Simulation summary

At the r2SCAN meta-GGA level, the (111) surface of CaPb3 in Pm-3m (ending in CaPb3 over CaPb3) shows a γ_surf of 0.5 J m-2.

According to r2SCAN meta-GGA, the (010) surface plane of BaSiN2 in Cmce (top layer Ba, then 2 N) (remark: The ionisation energy lies outside the usual range, so it may be wrong) has a γ_surf of 0.5 J m-2.

At the r2SCAN+SOC level, the (110) surface plane of RuH in Fm-3m (slab thickness = 8.4 Å) (remark: doubtful: it includes the strain energy of another functional's geometry) shows a γ_surf of 2.3 J m-2.

At the r2SCAN+rVV10 level, the (100) surface of Na2VCoH6 in Fm-3m shows a γ_surf of 0.8 J m-2.

At the r2SCAN+rVV10 level, the (2-1-14) surface plane of Li3BiZn2O6 in P3112 shows a γ_surf of 1.0 J m-2.

According to MACE-MPA-0+D3(BJ) (machine-learned potential), the (100) surface plane of orthorhombic perovskite CdSnO3 (slab thickness = 8.4 Å) has a γ_surf of 1.5 J m-2.

At the r2SCAN meta-GGA level, the (110) surface plane of CuAl8 in I4/mmm shows a γ_surf of 1.1 J m-2.

According to r2SCAN+U+rVV10, the (103) surface plane of CdNi2O4 in I41/amd (remark: may be polar) has a γ_surf of 1.4 J m-2.

At the r2SCAN+rVV10 level, the (001) surface of SiO2 in C2 shows a γ_surf of 1.4 J m-2. In experiments on SiO2 (phase not stated), the mean surface energy is 0.3 J/m².

According to r2SCAN+SOC, the (010) surface plane of ZnWO4 in P21/c (slab thickness = 7.0 Å) has a γ_surf of 0.7 J m-2.

At the r2SCAN meta-GGA level, the (001) surface plane of Cu2AuGa in Pmmn (top layer Au, then Ga) shows a γ_surf of 0.9 J m-2.

According to PET-OMat-S (machine-learned potential), the (100) surface of NaNpCO5 in Pmn21 (7.3 Å film) has a γ_surf of 0.8 J m-2.